DFT results

| compound | symmetry | case | experiment | functional | result |
|---|---|---|---|---|---|
| Al1 Ir1 Li1 Nb1 | P-42m | -0.8% biaxial strain in the (100) plane | - | HSE | volume 14 Å³ per atom |
| Al5 Mn6 V1 | Immm | - | - | r²SCAN | magnetic moment 1.5 μB per atom |
| Ir3 Ni1 Y2 | R-3m | - | - | r²SCAN | unscreened plasma energy of free electrons 3.59 eV; lowest plasmon 13.66 eV; plasmonic quality −ε1/ε2 at 633 nm 0.35; sunlight absorbed by an opaque piece 36 %; daylight through a 10 nm film 19 %; width of hyperbolic range 0.00 eV |
| Al1 Cu1 S4 Ti1 | Imma | - | - | HSE | calculated least direct gap 0.33 eV; calculated band gap with spin-orbit coupling 0.32 eV; calculated least direct gap with spin-orbit coupling 0.32 eV |
| Ga1 La1 O4 Sr1 | I4mm | Sr_La, in the growth that favours it most | - | r²SCAN with HSE06 band edges | formation energy with Fermi level at valence band top (charge 0) 1.07 eV; formation energy with Fermi level at valence band top (charge -1) 1.91 eV |
| MgBe2S3 | Cc | - | - | r²SCAN | formation energy -1.3 eV per atom |
| 4H-SiC | - | - | SiC (3C, F-43m): smallest direct gap = 6.0 eV (298 K) | GW (G0W0 from r²SCAN) | calculated least direct gap 4.70 eV; quasiparticle weight at valence top 0.80; quasiparticle weight at conduction bottom 0.83 |
| B4 Mg3 O16 V5 | P1 | - | - | r²SCAN+U | gap slope with pressure 2.8 meV/GPa; calculated gap slope with log volume -0.43 eV; calculated least direct gap slope with log volume -0.57 eV; log moment slope with log volume 0.18; hydrostatic bulk modulus 156 GPa |